## InGa3N4 (space group Cm)
r2SCAN meta-GGA results
volume of the unit cell: 199.0 Å³
number of formula units Z: 2
volume per atom: 12.44 Å³

## TaV5W2 (space group I4/mmm)
PET-MAD-S 1.6 (machine-learned potential) results
unit-cell volume: 235.6 Å³
number of formula units Z: 2

## o-hafnium dioxide (space group Pca21)
AM05 results
unit cell volume: 131.7 Å³
number of atoms in the cell: 12

## Sc4Ni4Ga3Si (space group P2/m)
HSE06 hybrid DFT results
unit cell volume (12 atoms): 178.4 Å³
volume per atom: 14.86 Å³

## Ti4NbN5 (space group C2/m)
GGA-PBEsol results
conventional cell volume: 191.1 Å³
number of formula units Z: 2

## MnAl2SnO6 (space group R3)
HISS results
unit cell volume (hexagonal axes): 294.1 Å³
number of formula units Z: 3

## Cu2CdSiS2Te2 (space group Fmm2)
r2SCAN meta-GGA results
unit cell volume: 745.5 Å³
number of atoms in the cell: 32

## HgSH (space group P21/c)
r²SCAN+D4 results
unit cell volume (12 atoms): 246.0 Å³

## HfTi2SiC4 (space group P3m1)
r²SCAN-L results
unit-cell volume: 104.4 Å³
number of formula units Z: 1
volume per atom: 13.05 Å³

## orthorhombic iron disilicide
LAK results
unit cell volume (Z = 16): 593.8 Å³

## palladium (Pd) (space group Fm-3m)
GGA-PBE results
unit-cell volume: 61.38 Å³
number of atoms in the cell: 4
volume per atom: 15.35 Å³

## PaSi2 (space group P6/mmm)
r2SCAN meta-GGA results
volume of the unit cell (3 atoms): 55.32 Å³
volume per atom: 18.44 Å³